Compound; Space group; Method; Cv(50 K) [J/(mol K)]; Cv(100 K) [J/(mol K)]; Cv(200 K) [J/(mol K)]; Cv(298 K) [J/(mol K)]; Cv(600 K) [J/(mol K)]; Cv(1000 K) [J/(mol K)]; expt.
W2SeS3; P-6m2; r2SCAN+rVV10; 22.2; 60.6; 110.4; 129.0; 144.0; 147.6; -
stillwellite-type SrBPO5; -; r²SCAN; 21.6; 51.2; 92.0; 121.6; 168.0; 186.4; -
BaSeO3; P21/m; r²SCAN; 32.0; 60.0; 86.0; 100.0; 116.5; 121.5; -
TlF; Pbcm; r2SCAN+rVV10; 24.4; 37.8; 46.0; 48.0; 49.4; 49.8; heat capacity = 54.77 J/(mol K) (298 K)